Calculated properties

formula & symmetry & method & result \\
\hline
Zr$_{6}$PdAs$_{2}$ & P-62m & r²SCAN & energy above the convex hull 40 meV atom⁻¹; energy of cohesion 5.72 eV atom⁻¹; D(E$_{F}$) 0.73 per eV per atom; unenhanced Sommerfeld coefficient γ 15.39 mJ/(mol K²); ρ$_{calc}$ 7.36 g/cm³ \\
Ti$_{4}$AuC$_{2}$P & P-6m2 & r²SCAN & energy above the convex hull 77 meV atom⁻¹; energy of cohesion 6.02 eV atom⁻¹; D(E$_{F}$) 0.65 per eV per atom; unenhanced Sommerfeld coefficient γ 12.16 mJ/(mol K²); ρ$_{calc}$ 6.95 g/cm³; energy of formation including the spin-orbit interaction -0.930 eV atom⁻¹ \\
BaCu$_{4}$P$_{2}$ & Cmmm & r²SCAN & energy above the convex hull 0.0 meV atom⁻¹; energy of cohesion 3.97 eV atom⁻¹; D(E$_{F}$) 0.38 per eV per atom; unenhanced Sommerfeld coefficient γ 6.30 mJ/(mol K²); ρ$_{calc}$ 6.21 g/cm³ \\
Nb8Ir & I4/mmm & r²SCAN & energy above the convex hull 15 meV atom⁻¹; energy of cohesion 6.71 eV atom⁻¹; D(E$_{F}$) 0.78 per eV per atom; unenhanced Sommerfeld coefficient γ 16.65 mJ/(mol K²); ρ$_{calc}$ 9.88 g/cm³; energy of formation including the spin-orbit interaction -0.207 eV atom⁻¹ \\
CaFe$_{6}$Ga$_{6}$ & Immm & r²SCAN & energy above the convex hull 43 meV atom⁻¹; energy of cohesion 3.82 eV atom⁻¹; D(E$_{F}$) 0.54 per eV per atom; unenhanced Sommerfeld coefficient γ 16.4 mJ/(mol K²); ρ$_{calc}$ 7.03 g/cm³ \\
FeCoGaSi & F-43m & r²SCAN & energy above the convex hull 139 meV atom⁻¹; energy of cohesion 4.39 eV atom⁻¹; D(E$_{F}$) 0.21 per eV per atom; unenhanced Sommerfeld coefficient γ 1.92 mJ/(mol K²); ρ$_{calc}$ 8.02 g/cm³ \\
Sc$_{2}$Mn$_{3}$Ru & P6$_{3}$/mmc & r²SCAN & energy above the convex hull 3 meV atom⁻¹; energy of cohesion 4.28 eV atom⁻¹; D(E$_{F}$) 0.61 per eV per atom; unenhanced Sommerfeld coefficient γ 8.64 mJ/(mol K²); ρ$_{calc}$ 6.05 g/cm³ \\
Fe$_{6}$Ga$_{2}$N & P4/mmm & r²SCAN & energy above the convex hull 99 meV atom⁻¹; energy of cohesion 4.38 eV atom⁻¹; D(E$_{F}$) 0.33 per eV per atom; unenhanced Sommerfeld coefficient γ 7.11 mJ/(mol K²); ρ$_{calc}$ 7.80 g/cm³ \\